Calculations on wurtzite GaN (P63mc) with DFT (PBE) yield a volume of the conventional unit cell of 47.04 Å³ and a number of formula units Z of 2.

Calculations on the Mg-Co-Ga compound MgCoGa2 (P21/c) with DFT (r2SCAN) yield a volume of the conventional unit cell (Z = 4) of 237.9 Å³.

Calculations on Cd3Ti9CN2 (P-3m1) with DFT (r2SCAN) yield a volume of the conventional unit cell of 219.9 Å³, a number of atoms in the cell of 15 and a volume per atom of 14.66 Å³.

With MACE-MPA-0 (machine-learned potential), we obtain for the Al-Mo compound Al3Mo13 (Amm2) a volume of the conventional unit cell (32 atoms) of 498.2 Å³ and a volume per atom of 15.57 Å³.

With DFT (LDA), we obtain for cesium magnesium lead telluride (Cs2MgPbTe4) (I-42m) a volume of the conventional unit cell (16 atoms) of 589.1 Å³ and a volume per atom of 36.82 Å³.

With r2SCAN+rVV10, we obtain for calcium silver zinc chloride (CaAgZnCl5) (C2/c) a volume of the conventional unit cell of 822.4 Å³, a number of formula units Z of 4 and a volume per atom of 25.70 Å³.

With DFT (PBEsol), we obtain for Hf3ZrC2S2 (P-3m1) a volume of the conventional unit cell (16 atoms) of 233.5 Å³.

With r2SCAN+SOC, we obtain for SrAg2Sn2 (I4/mmm) a volume of the conventional unit cell of 256.4 Å³, a number of atoms in the cell of 10 and a volume per atom of 25.64 Å³.

Calculations on Hf3Si3N8 (R-3m) with DFT (PBE) yield a volume of the conventional unit cell (hexagonal axes) of 461.0 Å³ and a number of formula units Z of 3.

With DFT (r2SCAN), we obtain for Ag4SiCO6 (Pm) a volume of the conventional unit cell of 150.5 Å³ and a number of atoms in the cell of 12.

Calculations on Hg5As2Br4 (I-4) with r2SCAN+rVV10 yield a volume of the conventional unit cell (22 atoms) of 719.8 Å³.

Calculations on IrSi64 (R-3m) with DFT (r2SCAN) yield a volume of the conventional unit cell (hexagonal axes, Z = 3) of 3908 Å³.

With PET-OMat-S (machine-learned potential), we obtain for the Zr-Ti-Cu compound ZrTiCu (P4/nmm) a volume of the conventional unit cell (6 atoms) of 104.9 Å³ and a volume per atom of 17.49 Å³.

Calculations on silver molybdenum oxide (AgMoO3) (Pm-3m) with MACE-MPA-0 (machine-learned potential) yield a volume of the conventional unit cell of 63.69 Å³ and a number of formula units Z of 1.

Calculations on the Mn-Fe-Co compound Mn6Fe2Co (P21/m) with DFT (r2SCAN) yield a volume of the conventional unit cell (18 atoms) of 234.2 Å³.

Calculations on Mg2VO3 (Immm) with r2SCAN+U yield a volume of the conventional unit cell of 114.8 Å³ and a number of atoms in the cell of 12.

Calculations on SnHg2GeP4 (I-4) with PET-OMat-S (machine-learned potential) yield a volume of the conventional unit cell (16 atoms) of 396.4 Å³.

Calculations on LiAg2O3 (Pmmn) with DFT (r2SCAN) yield a volume of the conventional unit cell (12 atoms) of 141.5 Å³.

Calculations on niobium tantalum indium carbide (NbTaInC) (P-3m1) with mBEEF yield a volume of the conventional unit cell (Z = 2) of 122.9 Å³.

With rev-vdW-DF2, we obtain for HfPo (P63/mmc) a volume of the conventional unit cell (Z = 2) of 104.7 Å³.

Calculations on ZrGeSi4N8 (C2/m) with GFN1-xTB (tight binding) yield a volume of the conventional unit cell of 269.9 Å³ and a number of formula units Z of 2.

With DFT (LDA), we obtain for the Ti-Pt-Pd compound TiPtPd2 (P4/mmm) a volume of the conventional unit cell (4 atoms) of 56.90 Å³.

Calculations on wolframite-type magnesium molybdate (P2/c) with B3LYP yield a volume of the conventional unit cell (Z = 2) of 133.4 Å³ and a volume per atom of 11.12 Å³.

Calculations on the Zr-Nb compound Zr4Nb3 (I4/mmm) with PET-OMat-S (machine-learned potential) yield a volume of the conventional unit cell of 289.9 Å³ and a number of formula units Z of 2.

Calculations on Au2Ag12In5 (C2/m) with DFT (PBEsol) yield a volume of the conventional unit cell of 703.6 Å³ and a number of atoms in the cell of 38.

Calculations on indium gallium nitride (InGa2N3) (Cmc21) with hybrid DFT (HSE06) yield a volume of the conventional unit cell of 301.7 Å³ and a number of formula units Z of 4.

With PET-OMAD-S (machine-learned potential), we obtain for GaAl5Sb6 (P3m1) a volume of the conventional unit cell (Z = 1) of 348.5 Å³.

Calculations on Pd4AuIn (C2/m) with vdW-DF-C09 yield a volume of the conventional unit cell (12 atoms) of 189.0 Å³.

With GAM, we obtain for Ca3AgGa2 (P4/mmm) a volume of the conventional unit cell of 158.7 Å³, a number of atoms in the cell of 6 and a volume per atom of 26.45 Å³.

Calculations on the Th-Al compound ThAl3 (P63/mmc) with DFT (r2SCAN) yield a volume of the conventional unit cell of 169.8 Å³, a number of formula units Z of 2 and a volume per atom of 21.22 Å³.

Calculations on LiNiSn (P63/mmc) with DFT (r2SCAN) yield a volume of the conventional unit cell (18 atoms) of 274.1 Å³.

With PET-OMat-S (machine-learned potential), we obtain for lanthanum cerium nickel oxide (LaCeNiO4) (I4mm) (remark: doubtful: it relaxed to a cell whose proportions differ from the given one's by over 8%) a volume of the conventional unit cell of 189.8 Å³ and a number of formula units Z of 2.